DFT results

| formula | space group | theory | result |
|---|---|---|---|
| AlTiIr₂ | I4/mmm | r2SCAN | volume of the conventional unit cell (8 atoms) 113.9 Å³ |
| CaLiTeI | P4/mmm | r2SCAN+rVV10 | volume of the conventional unit cell (4 atoms) 121.0 Å³ |
| chalcopyrite copper gallium diselenide | - | r2SCAN | volume of the conventional unit cell 349.4 Å³; number of formula units Z 4 |
| RhRaF₆ | R3̄m | r2SCAN | volume of the conventional unit cell (hexagonal axes) 368.2 Å³; number of formula units Z 3 |
| CrIn₂₈Mg₃N₃₂ | P3m1 | r2SCAN | volume of the conventional unit cell (Z = 1) 979.2 Å³; volume per atom 15.30 Å³ |
| GaCuBa | P2₁3 | r2SCAN | volume of the conventional unit cell 307.8 Å³; number of formula units Z 4 |
| Cs2OsO2Cl4 | C2/m | PBEsol | volume of the conventional unit cell 475.1 Å³; number of atoms in the cell 18 |
| Li₄SeO₅ | C2/c | PBEsol | volume of the conventional unit cell 388.2 Å³; number of formula units Z 4 |
| LiOH (lithium hydroxide) | I4₁/acd | HSE06 | volume of the conventional unit cell 369.1 Å³; number of atoms in the cell 48 |
| KHf3N4 | P63/mmc | r2SCAN+rVV10 | volume of the conventional unit cell 423.0 Å³; number of formula units Z 4 |
| InNiLa₂O₆ | Pc | r2SCAN+U | volume of the conventional unit cell 1023 Å³; number of formula units Z 8 |
| Cu₂IrBa₈ | C2/m | r2SCAN+rVV10 | volume of the conventional unit cell 1068 Å³; number of atoms in the cell 22 |